DFT-r2SCAN predicts that BiPd9La2 (P4/mmm) has a Drude plasma frequency of 3.01 eV, a √⟨v_F²⟩ of 5.07 ×10⁵ m/s, a ρλ of 29.6 ×10⁻¹⁶ Ω m², a minimum plasma frequency of 2.15 eV, a largest principal plasma frequency of 3.35 eV and a resistivity × MFP along the best axis of 24.3 ×10⁻¹⁶ Ω m². DFT-r2SCAN predicts that Sc2CoIr (P4/mmm) has a Drude plasma frequency of 4.00 eV, a √⟨v_F²⟩ of 6.44 ×10⁵ m/s, a ρλ of 20.8 ×10⁻¹⁶ Ω m², a minimum plasma frequency of 3.58 eV, a largest principal plasma frequency of 4.73 eV and a resistivity × MFP along the best axis of 15.9 ×10⁻¹⁶ Ω m². DFT-r2SCAN gives GaLa3Si (P21/m) a Drude plasma frequency of 1.58 eV, a √⟨v_F²⟩ of 2.38 ×10⁵ m/s, a ρλ of 51.4 ×10⁻¹⁶ Ω m², a minimum plasma frequency of 1.23 eV, a largest principal plasma frequency of 1.92 eV and a resistivity × MFP along the best axis of 37.2 ×10⁻¹⁶ Ω m². r2SCAN+rVV10 predicts that ZrY2Te4 (C2/m) has a Drude plasma frequency of 1.24 eV, a √⟨v_F²⟩ of 3.19 ×10⁵ m/s, a ρλ of 106 ×10⁻¹⁶ Ω m², a minimum plasma frequency of 1.15 eV, a largest principal plasma frequency of 1.39 eV and a resistivity × MFP along the best axis of 87.6 ×10⁻¹⁶ Ω m². DFT-r2SCAN gives La2Rh5Ga4 (Fmmm) a Drude plasma frequency of 3.26 eV, a √⟨v_F²⟩ of 4.30 ×10⁵ m/s, a ρλ of 21.8 ×10⁻¹⁶ Ω m², a minimum plasma frequency of 2.01 eV, a largest principal plasma frequency of 4.72 eV and a resistivity × MFP along the best axis of 11.7 ×10⁻¹⁶ Ω m². DFT-r2SCAN gives Sc6C2Bi3 (I4/mmm) a Drude plasma frequency of 1.72 eV, a √⟨v_F²⟩ of 2.53 ×10⁵ m/s, a ρλ of 45.5 ×10⁻¹⁶ Ω m², a minimum plasma frequency of 0.77 eV, a largest principal plasma frequency of 2.04 eV and a resistivity × MFP along the best axis of 33.2 ×10⁻¹⁶ Ω m². DFT-r2SCAN predicts that Sc5ZrIn2 (Pbam) has a Drude plasma frequency of 2.30 eV, a √⟨v_F²⟩ of 2.57 ×10⁵ m/s, a ρλ of 26.8 ×10⁻¹⁶ Ω m², a minimum plasma frequency of 2.09 eV, a largest principal plasma frequency of 2.50 eV and a resistivity × MFP along the best axis of 23.0 ×10⁻¹⁶ Ω m². DFT-r2SCAN gives InPd6V (P4/mmm) a Drude plasma frequency of 3.13 eV, a √⟨v_F²⟩ of 3.02 ×10⁵ m/s, a ρλ of 17.5 ×10⁻¹⁶ Ω m², a minimum plasma frequency of 1.80 eV, a largest principal plasma frequency of 3.61 eV and a resistivity × MFP along the best axis of 13.7 ×10⁻¹⁶ Ω m². r2SCAN+rVV10 gives InCe3K3Se8 (R-3m) a Drude plasma frequency of 0.11 eV, a √⟨v_F²⟩ of 0.10 ×10⁵ m/s, a ρλ of 562 ×10⁻¹⁶ Ω m², a minimum plasma frequency of 0.01 eV, a largest principal plasma frequency of 0.13 eV and a resistivity × MFP along the best axis of 383 ×10⁻¹⁶ Ω m². DFT-r2SCAN predicts that Zn4MnHf5 (P4/mmm) has a Drude plasma frequency of 2.52 eV, a √⟨v_F²⟩ of 3.72 ×10⁵ m/s, a ρλ of 30.5 ×10⁻¹⁶ Ω m², a minimum plasma frequency of 1.28 eV, a largest principal plasma frequency of 2.96 eV and a resistivity × MFP along the best axis of 22.6 ×10⁻¹⁶ Ω m². DFT-r2SCAN gives Al2ZnCa6 (Immm) a Drude plasma frequency of 2.20 eV, a √⟨v_F²⟩ of 2.83 ×10⁵ m/s, a ρλ of 31.9 ×10⁻¹⁶ Ω m², a minimum plasma frequency of 1.52 eV, a largest principal plasma frequency of 3.06 eV and a resistivity × MFP along the best axis of 18.4 ×10⁻¹⁶ Ω m². DFT-r2SCAN predicts that Zr2O (P-3m1) has a Drude plasma frequency of 4.22 eV, a √⟨v_F²⟩ of 6.32 ×10⁵ m/s, a ρλ of 17.8 ×10⁻¹⁶ Ω m², a minimum plasma frequency of 3.42 eV, a largest principal plasma frequency of 5.49 eV and a resistivity × MFP along the best axis of 11.3 ×10⁻¹⁶ Ω m². r2SCAN+U gives brownmillerite-type Co2Sr2O5 (Ima2) a Drude plasma frequency of 1.46 eV, a √⟨v_F²⟩ of 1.69 ×10⁵ m/s, a ρλ of 71.2 ×10⁻¹⁶ Ω m², a minimum plasma frequency of 0.26 eV, a largest principal plasma frequency of 1.82 eV and a resistivity × MFP along the best axis of 44.2 ×10⁻¹⁶ Ω m². DFT-r2SCAN predicts that Co2Zr5 (C2/c) has a Drude plasma frequency of 1.69 eV, a √⟨v_F²⟩ of 1.75 ×10⁵ m/s, a ρλ of 32.7 ×10⁻¹⁶ Ω m², a minimum plasma frequency of 1.43 eV, a largest principal plasma frequency of 1.94 eV and a resistivity × MFP along the best axis of 26.2 ×10⁻¹⁶ Ω m². DFT-r2SCAN predicts that Zn3AuHf (Pnma) has a Drude plasma frequency of 3.51 eV, a √⟨v_F²⟩ of 4.65 ×10⁵ m/s, a ρλ of 20.1 ×10⁻¹⁶ Ω m², a minimum plasma frequency of 2.73 eV, a largest principal plasma frequency of 4.48 eV and a resistivity × MFP along the best axis of 14.1 ×10⁻¹⁶ Ω m². DFT-r2SCAN predicts that Y2PSe (Pmmn) has a Drude plasma frequency of 4.08 eV, a √⟨v_F²⟩ of 7.31 ×10⁵ m/s, a ρλ of 22.6 ×10⁻¹⁶ Ω m², a minimum plasma frequency of 2.83 eV, a largest principal plasma frequency of 5.09 eV and a resistivity × MFP along the best axis of 15.5 ×10⁻¹⁶ Ω m². DFT-r2SCAN gives Cd2NaRb3F9 (P-3m1) a Drude plasma frequency of 0.78 eV, a √⟨v_F²⟩ of 1.43 ×10⁵ m/s, a ρλ of 123 ×10⁻¹⁶ Ω m², a minimum plasma frequency of 0.46 eV, a largest principal plasma frequency of 0.89 eV and a resistivity × MFP along the best axis of 95.4 ×10⁻¹⁶ Ω m². DFT-r2SCAN gives ZrErSb (I4/mmm) a Drude plasma frequency of 3.28 eV, a √⟨v_F²⟩ of 3.30 ×10⁵ m/s, a ρλ of 17.1 ×10⁻¹⁶ Ω m², a minimum plasma frequency of 2.73 eV, a largest principal plasma frequency of 3.52 eV and a resistivity × MFP along the best axis of 14.9 ×10⁻¹⁶ Ω m². DFT-r2SCAN predicts that CuPtLa2 (Amm2) has a Drude plasma frequency of 4.33 eV, a √⟨v_F²⟩ of 4.36 ×10⁵ m/s, a ρλ of 12.2 ×10⁻¹⁶ Ω m², a minimum plasma frequency of 3.77 eV, a largest principal plasma frequency of 4.92 eV and a resistivity × MFP along the best axis of 9.21 ×10⁻¹⁶ Ω m². DFT-r2SCAN predicts that Au4AgPt (Cmmm) has a Drude plasma frequency of 6.56 eV, a √⟨v_F²⟩ of 10.2 ×10⁵ m/s, a ρλ of 12.2 ×10⁻¹⁶ Ω m², a minimum plasma frequency of 6.11 eV, a largest principal plasma frequency of 6.79 eV and a resistivity × MFP along the best axis of 11.3 ×10⁻¹⁶ Ω m². r2SCAN+rVV10 gives SrBaAs3 (Cmmm) a Drude plasma frequency of 2.72 eV, a √⟨v_F²⟩ of 4.49 ×10⁵ m/s, a ρλ of 32.6 ×10⁻¹⁶ Ω m², a minimum plasma frequency of 1.69 eV, a largest principal plasma frequency of 3.40 eV and a resistivity × MFP along the best axis of 23.0 ×10⁻¹⁶ Ω m². DFT-r2SCAN predicts that Ba7Sc(BO3)6 (R-3) has a Drude plasma frequency of 0.50 eV, a √⟨v_F²⟩ of 0.63 ×10⁵ m/s, a ρλ of 134 ×10⁻¹⁶ Ω m², a minimum plasma frequency of 0.48 eV, a largest principal plasma frequency of 0.54 eV and a resistivity × MFP along the best axis of 118 ×10⁻¹⁶ Ω m². r2SCAN+rVV10 gives RhLa3Se2 (I4/mmm) a Drude plasma frequency of 3.54 eV, a √⟨v_F²⟩ of 4.40 ×10⁵ m/s, a ρλ of 19.4 ×10⁻¹⁶ Ω m², a minimum plasma frequency of 2.61 eV, a largest principal plasma frequency of 3.93 eV and a resistivity × MFP along the best axis of 16.5 ×10⁻¹⁶ Ω m². DFT-r2SCAN gives Zn2IrCa (Cmcm) a Drude plasma frequency of 4.14 eV, a √⟨v_F²⟩ of 5.13 ×10⁵ m/s, a ρλ of 16.7 ×10⁻¹⁶ Ω m², a minimum plasma frequency of 3.21 eV, a largest principal plasma frequency of 4.69 eV and a resistivity × MFP along the best axis of 14.6 ×10⁻¹⁶ Ω m².